Calculated properties

Within PBEsol+DMFT, W2NiAl3 (space group R-3m) is found to have a Sommerfeld coefficient γ of 6.450 mJ/(mol K²).
trigonal NbTaSnSe₆ (space group P3m1) was studied in PBEsol+DMFT, where its Sommerfeld coefficient γ equals 13.617 mJ/(mol K²).